DFT results

Y5As [R-3m, #166]
functional: SevenNet-l3i5 (machine-learned potential)
unit cell volume (hexagonal axes): 553.7 Å³
number of formula units Z: 3

CuCd2InSe4 [I-42m]
functional: PBEsol
unit cell volume: 418.5 Å³
number of atoms in the cell: 16

Pt2Ni2CuRu3 [I4mm]
functional: HSE06
unit cell volume: 206.6 Å³
number of atoms in the cell: 16
volume per atom: 12.92 Å³

IrIn2 [I4/mcm, #140]
functional: PBEsol
unit cell volume: 236.0 Å³
number of atoms in the cell: 12

In7As2P5 [R3m]
functional: r2SCAN+D3(BJ)-ATM
unit cell volume (hexagonal axes): 1101 Å³
number of atoms in the cell: 42

La2FeScO6 [P4/mmm, #123]
functional: PBE
unit cell volume (10 atoms): 124.6 Å³
volume per atom: 12.46 Å³

KAgZnS2 [Cmme]
functional: r2SCAN+rVV10
unit cell volume: 470.8 Å³
number of formula units Z: 4

YFe3 [R-3m, #166]
functional: PBEsol
unit cell volume (hexagonal axes, 36 atoms): 511.0 Å³